Calculated properties

MgInB4 (P6/mmm) by PET-MAD-S 1.6 (machine-learned potential) (remark: doubtful: it relaxed to a cell whose proportions differ from the given one's by over 8%) → lowest zone-centre optic mode frequency (negative when imaginary) 128.9 cm^-1
Ag2GeMgSe4 (I-4, no. 82) by r2SCAN+rVV10 → E_above_hull 29 meV/atom, cohesive energy 3.40 eV atom⁻¹, density ρ 5.13 g/cm³
YOF(0001) on PtF4(110) by r2SCAN+rVV10 with HSE06 band edges → barrier height for holes going from YOF to PtF4 0.58 eV, barrier height for electrons going from PtF4 to YOF 3.94 eV
Br (Cmce) by hybrid DFT (HSE06) → calculated energy gap 2.51 eV
BiInO2Sc (I4mm, no. 107), -2.4% equibiaxial strain in (001) by DFT (PBEsol) → lowest zone-centre optic mode frequency (negative when imaginary) 23.22 cm^-1
Ir3SiY2 (R-3m, no. 166) by DFT (r2SCAN) (remark: metallic, and in good metals electrons carry most of the heat) → Wiedemann–Franz electronic thermal conductivity at room temperature 21 W/mK, Pugh ratio (K/G) 2.47, longitudinal speed of sound 4.81 km/s, transverse elastic wave velocity v_t 2.46 km/s, average sound velocity 2.76 km/s, characteristic Debye temperature Θ 317 K, glass limit of κ_lat 0.81 W/mK
rhombohedral perovskite CuLaO3 by DFT (r2SCAN) → zz component of the La electric-field-gradient tensor in its principal axis system 5.31 ×10²¹ V/m², asymmetry parameter η of the La EFG tensor 0.00, absolute value of eQV_zz/h at the lanthanum nucleus 26.5 MHz, highest pure quadrupole resonance frequency of lanthanum 5.67 MHz, zz component of the Cu electric-field-gradient tensor in its principal axis system -0.185 ×10²¹ V/m², asymmetry parameter η of the Cu EFG tensor 0.00
Ba7In2Se6F8 (C2/m), (001) surface, ending in half a plane of BaF2 over Ba, from the bulk band edges by hybrid DFT (HSE06) → CBM depth below vacuum 2.51 eV
CaPd2GaSi (P4/nmm) by DFT (r2SCAN) → optical dielectric constant (real part, 633 nm) -14, Im(ε) at 633 nm 9.5
AlCu4Mg3 (P4/mmm, no. 123) by DFT (PBEsol) → lowest zone-centre optic mode frequency (negative when imaginary) 88.19 cm^-1, 300 K lattice-scattering resistivity in the basal plane 5.970 μΩ cm, e-ph resistivity at room temperature (I ∥ c) 6.867 μΩ cm, electron-phonon coupling constant λ 0.311, electronic mean free path at room temperature 16.80 nm
HfIr3(110)/KSmS2(10-14) interface by r2SCAN+rVV10 (remark: this method failed a lab check: work of separation) → work of separation 2.18 J m-2
LaAg3S3 (R-3), holes by r2SCAN + SOC → maximum power factor divided by relaxation time at room temperature 21 ×10¹⁰ W/(m K² s), maximum power factor divided by relaxation time at 600 K 32 ×10¹⁰ W/(m K² s), maximum power factor divided by relaxation time at 900 K 34 ×10¹⁰ W/(m K² s)
MgTiZn6 (P4/mmm, no. 123), neutral magnesium-on-titanium antisite defect, 32 atoms/cell by hybrid DFT (HSE06) → average DOS within approximately ±0.4 eV of the Fermi level 0.357 states/eV per atom
pyrite IrO2 by DFT (PBEsol) → average DOS within approximately ±0.4 eV of the Fermi level 0.610 states/eV per atom
Ti5InBi2 (I4/mcm) by DFT (r2SCAN) → number of electrons in occupied 3d states per Ti atom 3.0, centroid of the occupied Ti 3d PDOS (E_F = 0) -1.33 eV, number of electrons in occupied 5s states per In atom 1.1, centroid of the occupied In 5s PDOS (E_F = 0) -6.45 eV, number of electrons in occupied 5p states per In atom 2.7, centroid of the occupied In 5p PDOS (E_F = 0) -2.82 eV
CaYIrO6 (P-31c) by DFT (r2SCAN) → SOC-corrected cohesive energy 5.37 eV atom⁻¹